Computed values

At the r²SCAN level, CdGaAsS (#160) shows a minimum Ga–S interatomic distance of 2.33 Å, a minimum Ga–As interatomic distance of 2.46 Å and a minimum Cd–S interatomic distance of 2.56 Å.
At the r²SCAN level, ScRhAu₄ (#12) shows a nearest-neighbour Au–Au distance of 2.80 Å and a minimum Sc–Rh interatomic distance of 2.80 Å.
At the r²SCAN level, MgNbGe (#129) shows a minimum Mg–Ge interatomic distance of 2.73 Å and a minimum Nb–Ge interatomic distance of 2.75 Å.
According to r2SCAN+rVV10, Tl₂PuBrCl₄ (#166) has a minimum Pu–Cl interatomic distance of 2.71 Å, a minimum Tl–Cl interatomic distance of 3.17 Å and a minimum Tl–Br interatomic distance of 3.32 Å.
At the r2SCAN+U level, CaMnO₃ (#63) shows a minimum Mn–O interatomic distance of 1.89 Å and a minimum Ca–O interatomic distance of 2.30 Å.
At the r²SCAN level, YbCrO₃ (#62) shows a minimum Cr–O interatomic distance of 1.96 Å and a minimum Yb–O interatomic distance of 2.21 Å.
According to r2SCAN+rVV10, C₂₆H₃₆Cd₂N₂Se₆ (#2) has a minimum H–C interatomic distance of 1.08 Å, a nearest-neighbour C–C distance of 1.39 Å, a minimum N–C interatomic distance of 1.49 Å, a minimum C–Se interatomic distance of 1.91 Å and a minimum Cd–Se interatomic distance of 2.59 Å.
According to r²SCAN, Mg2InNbO6 (R3) has a minimum Nb–O interatomic distance of 1.93 Å, a minimum Mg–O interatomic distance of 2.01 Å and a minimum In–O interatomic distance of 2.09 Å.
According to r²SCAN, Dy₂Zn₁₇ (#194) has a nearest-neighbour Zn–Zn distance of 2.51 Å and a minimum Dy–Zn interatomic distance of 3.03 Å.
According to r²SCAN, YScZn₂ (#123) has a minimum Sc–Zn interatomic distance of 2.87 Å and a minimum Y–Zn interatomic distance of 3.11 Å.
According to r²SCAN, ZrIrZnAl (#216) has a minimum Ir–Al interatomic distance of 2.74 Å, a minimum Zr–Ir interatomic distance of 2.74 Å and a minimum Zr–Zn interatomic distance of 2.74 Å.
According to r²SCAN, BaSr3Ag (P21/m) has a minimum Sr–Ag interatomic distance of 3.21 Å and a minimum Ba–Ag interatomic distance of 3.58 Å.
According to r²SCAN, Cu₃MoS₄ (#215) has a minimum Mo–S interatomic distance of 2.28 Å and a minimum Cu–S interatomic distance of 2.34 Å.
At the r2SCAN+rVV10 level, RbCeHgSe₃ (#63) shows a minimum Hg–Se interatomic distance of 2.61 Å, a minimum Ce–Se interatomic distance of 3.00 Å and a minimum Rb–Se interatomic distance of 3.44 Å.
At the r²SCAN level, Rb₃Pr₂SmO₆ (#12) shows a minimum Sm–O interatomic distance of 2.39 Å, a minimum Pr–O interatomic distance of 2.44 Å and a minimum Rb–O interatomic distance of 2.94 Å.
According to r2SCAN+rVV10, La₂YMgN (#123) has a minimum Y–N interatomic distance of 2.38 Å, a minimum La–N interatomic distance of 2.61 Å and a minimum La–Mg interatomic distance of 3.54 Å.
According to r2SCAN+U, MnOF (#5) has a minimum Mn–O interatomic distance of 1.87 Å and a minimum Mn–F interatomic distance of 1.93 Å.
According to r²SCAN, Hf₂TiPdN (#123) has a minimum Ti–N interatomic distance of 2.05 Å, a minimum Hf–N interatomic distance of 2.19 Å and a minimum Hf–Pd interatomic distance of 3.00 Å.
According to r2SCAN+U, BaCu4VO(PO4)4 (P4212) has a minimum P–O interatomic distance of 1.53 Å, a minimum V–O interatomic distance of 1.63 Å, a minimum Cu–O interatomic distance of 1.91 Å and a minimum Ba–O interatomic distance of 2.73 Å.
At the r2SCAN+U level, Ra₂CuSi₂O₇ (#113) shows a minimum Si–O interatomic distance of 1.60 Å, a minimum Cu–O interatomic distance of 1.97 Å and a minimum Ra–O interatomic distance of 2.69 Å.
At the r2SCAN+rVV10 level, C14H12ClN3OS (P-1) shows a minimum H–N interatomic distance of 1.03 Å, a minimum C–H interatomic distance of 1.08 Å, a minimum C–O interatomic distance of 1.21 Å, a minimum C–N interatomic distance of 1.33 Å, a nearest-neighbour C–C distance of 1.38 Å and a minimum C–S interatomic distance of 1.67 Å.
According to r2SCAN+rVV10, Cs2AcNpSe4 (P2/m) has a minimum Np–Se interatomic distance of 2.98 Å, a minimum Ac–Se interatomic distance of 3.10 Å and a minimum Cs–Se interatomic distance of 3.58 Å.
At the r2SCAN+rVV10 level, Gd4Se3S4 (C2/m) shows a nearest-neighbour Se–Se distance of 2.39 Å, a minimum Gd–S interatomic distance of 2.71 Å and a minimum Gd–Se interatomic distance of 2.91 Å.
At the r²SCAN level, CaRh3SnGe (P-6m2) shows a minimum Rh–Ge interatomic distance of 2.50 Å, a minimum Rh–Sn interatomic distance of 2.60 Å and a minimum Ca–Sn interatomic distance of 3.32 Å.
At the r2SCAN+rVV10 level, KHgSbBr₆ (#149) shows a minimum Hg–Br interatomic distance of 2.82 Å, a minimum Sb–Br interatomic distance of 2.82 Å and a minimum K–Br interatomic distance of 3.23 Å.
At the r2SCAN+rVV10 level, BaAs₂P (#12) shows a nearest-neighbour P–P distance of 2.21 Å, a minimum As–P interatomic distance of 2.31 Å and a minimum Ba–As interatomic distance of 3.28 Å.
According to r²SCAN, Zr4Nb2C3Sb3 (C2/c) has a minimum Nb–C interatomic distance of 2.24 Å, a minimum Zr–C interatomic distance of 2.33 Å and a minimum Zr–Sb interatomic distance of 2.96 Å.
According to r²SCAN, RaScF₅ (#63) has a minimum Sc–F interatomic distance of 1.99 Å and a minimum Ra–F interatomic distance of 2.78 Å.
According to r2SCAN+rVV10, PbInBr2F (Pmmn) has a minimum Pb–F interatomic distance of 2.26 Å, a minimum In–F interatomic distance of 2.50 Å and a minimum Pb–Br interatomic distance of 3.05 Å.
According to r²SCAN, TaNb₅ (#65) has a nearest-neighbour Nb–Nb distance of 2.83 Å and a minimum Ta–Nb interatomic distance of 2.87 Å.
At the r2SCAN+rVV10 level, C₁₈H₂₈F₆O₆Zn (#2) shows a minimum H–O interatomic distance of 0.98 Å, a minimum H–C interatomic distance of 1.08 Å, a minimum C–O interatomic distance of 1.25 Å, a minimum C–F interatomic distance of 1.34 Å, a nearest-neighbour C–C distance of 1.38 Å and a minimum Zn–O interatomic distance of 2.02 Å.
At the r2SCAN+U level, CrO(PO4) (Cc) shows a minimum P–O interatomic distance of 1.52 Å and a minimum Cr–O interatomic distance of 1.54 Å.